Computed values

Q: What does r2SCAN meta-GGA give for Pd₅AlGe (P4/mmm)?
A: The C11 is 231 GPa, the C12 is 137 GPa, the C13 is 144 GPa, the C33 is 227 GPa, the C44 is 80.4 GPa and the C66 is 81.9 GPa.

Task: estimate the r2SCAN meta-GGA result for SrY₂RhO₆ (P2₁/c).
Answer: C46 4.1 GPa

Q: What does r2SCAN meta-GGA give for RhPdZnGa (P4mm)?
A: The C11 is 220 GPa, the C12 is 181 GPa, the C13 is 150 GPa, the C33 is 245 GPa, the C44 is 85.0 GPa and the C66 is 93.5 GPa.

Q: What does r2SCAN meta-GGA give for Nb₃Te₄ (C2/m)?
A: The C44 is 43.3 GPa, the C55 is 37.0 GPa, the C66 is 45.9 GPa, the C15 is -6.2 GPa, the C25 is 12.3 GPa and the C35 is 12.1 GPa.

Q: What does r2SCAN+rVV10 give for SrLa₅Bi₆ (C2/m)?
A: The C11 is 78.3 GPa, the C12 is 27.7 GPa, the C13 is 39.9 GPa, the C22 is 78.4 GPa, the C23 is 40.1 GPa and the C33 is 66.1 GPa.

Q: What does r2SCAN+rVV10 give for Rb2CuAuS2 (C2/m)?
A: The C44 is 7.8 GPa, the C55 is 7.6 GPa, the C66 is 3.3 GPa, the C15 is 2.0 GPa, the C25 is 0.0 GPa and the C35 is -1.0 GPa.

Task: estimate the r2SCAN meta-GGA result for CaAl₂Si₆O₁₆ (P1).
Answer: C11 60.9 GPa, C12 4.6 GPa, C13 0.2 GPa, C22 63.4 GPa, C23 9.9 GPa and C33 97.1 GPa

Q: What does r2SCAN meta-GGA give for Ti2CS (P63/mmc)?
A: The C11 is 352 GPa, the C12 is 102 GPa, the C13 is 104 GPa, the C33 is 378 GPa and the C44 is 164 GPa.

Task: estimate the r2SCAN meta-GGA result for Na4MgGe2Se6 (C2).
Answer: C46 2.5 GPa

Q: What does r2SCAN+rVV10 give for C₁₀H₅Cl₄NS₂ (P2₁)?
A: The C46 is -0.8 GPa.

Q: What does r2SCAN meta-GGA give for Sc₅O₅N (C2/m)?
A: The C44 is 95.4 GPa, the C55 is 125 GPa, the C66 is 107 GPa, the C15 is -13.0 GPa, the C25 is 9.1 GPa and the C35 is 19.9 GPa.

Task: estimate the r2SCAN meta-GGA result for LaAg7Al5 (Imm2).
Answer: C44 36.6 GPa, C55 27.1 GPa and C66 29.3 GPa

Task: estimate the r2SCAN meta-GGA result for ErFeC2 (Amm2).
Answer: C11 199 GPa, C12 65.6 GPa, C13 102 GPa, C22 414 GPa, C23 142 GPa and C33 324 GPa

Q: What does r2SCAN+U give for FeTi2O2(PO4)2 (P21/c)?
A: The C44 is 52.3 GPa, the C55 is 46.7 GPa, the C66 is 51.6 GPa, the C15 is 21.9 GPa, the C25 is 19.9 GPa and the C35 is 26.3 GPa.

Task: estimate the r2SCAN meta-GGA result for Y₆P₃TeS₂ (C2/m).
Answer: C46 -8.5 GPa

Q: What does r2SCAN meta-GGA give for 51R-SiC (R3m)?
A: The C11 is 526 GPa, the C12 is 109 GPa, the C13 is 51.2 GPa, the C33 is 575 GPa, the C44 is 172 GPa and the C14 is 3.2 GPa.